| formula | space group | system | theory | remark | result |
|---|---|---|---|---|---|
| HgC4N3H5Cl2 | P2_1/m | electron carriers | r²SCAN+SOC | - | highest power factor over relaxation time (300 K) 4.3 ×10¹⁰ W/(m K² s); highest power factor over relaxation time (600 K) 11 ×10¹⁰ W/(m K² s); highest power factor over relaxation time (900 K) 16 ×10¹⁰ W/(m K² s) |
| Ti4GaSi7 | I-4m2 | - | r2SCAN meta-GGA | - | unscreened plasma energy of free electrons 2.59 eV; least unscreened plasma energy over polarisations 1.75 eV; lowest plasmon 18.79 eV; sunlight absorbed by an opaque piece 46 %; daylight through a 10 nm film 17 %; width of hyperbolic range 0.00 eV |
| Co3B | Pnma | neutral B vacancy, B-rich | r2SCAN meta-GGA | - | unrelaxed formation energy 1.26 eV |
| ErCu3O2(SeO3)2Cl | Pmmn | - | r2SCAN meta-GGA | - | elastic constant (C11) 154 GPa; elastic constant (C12) 78.0 GPa; elastic constant (C13) 74.6 GPa; elastic constant (C22) 164 GPa; elastic constant (C23) 61.6 GPa; elastic constant (C33) 136 GPa |
| Tm(SeO3)F | P2_1/c | 300 K | r2SCAN meta-GGA | - | frequency below which heat is carried (50%) 50 cm-1; frequency below which heat is carried (90%) 158 cm-1 |
| Ba2VN3 (barium vanadium nitride) | Cmce | neutral vacancy on the N sublattice, Wyckoff position 8f (0, 0.1, 0.37), in the N-rich limit | r2SCAN meta-GGA | - | unrelaxed formation energy 3.83 eV |
| GaV3O9 (gallium vanadium oxide) | C2/c | valence-band holes | HSE06+SOC | The holes are so heavy that they may hop rather than move in bands, which the calculation assumes | Seebeck coefficient at 300 K (doping 1e+18 per cm³) 751 μV/K; Seebeck coefficient at 300 K (doping 1e+19 per cm³) 553 μV/K; Seebeck coefficient at 300 K (doping 1e+20 per cm³) 354 μV/K; Seebeck coefficient at 300 K (doping 1e+21 per cm³) 154 μV/K |
| Ga2Te3 | Cc | holes | HSE06+SOC | - | Seebeck coefficient at 900 K (doping 1e+18 per cm³) 574 μV/K; Seebeck coefficient at 900 K (doping 1e+19 per cm³) 383 μV/K; Seebeck coefficient at 900 K (doping 1e+20 per cm³) 208 μV/K; Seebeck coefficient at 900 K (doping 1e+21 per cm³) 83 μV/K |
| BaMg2AgGa | I4mm | La substituting for Ba, 1 in 5 | r2SCAN meta-GGA | - | substitution energy -0.26 eV |
| Ca2Cu2ZnO2S2 | I4/mmm | - | MACE-MPA-0 (machine-learned potential) | without LO-TO splitting | highest zone-center phonon 577 cm⁻¹ |
| B2 IrAl | - | valence-band holes | r²SCAN+SOC | The undoped crystal's own electrons and holes change the coefficient by 10 μV/K or more up to 10²¹ per cm³ at 300 K, up to 10²¹ at 600 K and up to 10²¹ at 900 K, and the second set's often at heavier doping and lower temperature too. Those values, of which some even have their sign reversed, hang on the overlap, and on giving electrons and holes the same relaxation time. HSE06 gives these bands no gap | Seebeck coefficient at 300 K (doping 1e+18 per cm³) -3 μV/K; Seebeck coefficient at 300 K (doping 1e+19 per cm³) -3 μV/K; Seebeck coefficient at 300 K (doping 1e+20 per cm³) -3 μV/K; Seebeck coefficient at 300 K (doping 1e+21 per cm³) -3 μV/K |
| FeRuRh4 intermetallic | Pmmm | - | r2SCAN meta-GGA | - | formation energy -0.01 eV per atom |